First-principles data

| crystal | symmetry | case | theory | remark | calculated energy band gap [eV] | experimental value |
|---|---|---|---|---|---|---|
| Ca2Al6O11 | C2/m | - | DD-r²SCANH | - | 8.74 | - |
| FeNi5 | P-62m, No. 189 | - | GGA-PBEsol | - | 0.00 | - |
| CaAlCl6 | Fm-3m | - | HSE03 | - | 0.00 | - |
| Bi3S4 | R-3m, No. 166 | 2D sheet, 2 layers thick | HSE06+D3(BJ) | - | 0.00 | - |
| Tl3Sc3USe8 | R-3m, No. 166 | - | r²SCAN+rVV10 | - | 0.69 | - |
| CaP | P-6m2 | - | SCAN0 | - | 1.83 | - |
| SnB2O4 | Pbcn, No. 60 | - | HSE06 | - | 3.35 | - |
| Li3Y3ZrO8 | C222, No. 21 | - | HSE06 | - | 5.91 | - |
| EuInBr3 | Cmcm, No. 63 | - | HSE06 | - | 2.53 | - |
| La2PtAs2 | P63/mmc, No. 194 | biaxial ε∥ = +3%, (0001) plane | N12 | - | 0.00 | - |
| Pd5TlAs | P4/mmm, No. 123 | - | HSE06 | - | 0.00 | - |
| ScInSnAl | Pmmm, No. 47 | - | TM | - | 0.00 | - |
| Ca2AgScSe4 | P2/m, No. 10 | - | HSE06 | - | 1.31 | - |
| MoO2 | Pnma, No. 62 | - | r²SCAN+U | - | 0.00 | - |
| Ti3Fe5ZnSn3 | P3m1, No. 156 | - | HSE06 | - | 0.00 | - |
| Pm30MgN30S | R-3, No. 148 | - | HSE06 | 4f levels left out | 0.84 | - |
| MnPd4Cu | P-1, No. 2 | - | HSE06 | - | 0.00 | - |
| ScTaCo | P4/nbm, No. 125 | in the unit cell of TaNbCo | r²SCAN | - | 0.00 | - |
| CsGdCdSe3 | Cmcm, No. 63 | - | r²SCAN | - | 2.52 | band gap = 2.54 eV (single crystal, (001) face) |
| Fr2PtH2 | I4/mmm, No. 139 | - | HSE06 | - | 2.04 | - |
| Sr3Ca3GeS8 | R-3m | - | HSE06 | - | 1.55 | - |
| zinc blende BeS | - | biaxial ε∥ = +1%, (111) plane | HSE06 | - | 4.13 | unstrained BeS (F-43m): band gap = 5.5 eV |
| Li3Ni2Co2O8 | P-1, No. 2 | - | HSE06 | - | 0.13 | - |
| Ba2CoPtN | P4/mmm | on the lattice of Ca2CoPtN | GGA-PBEsol | - | 0.00 | - |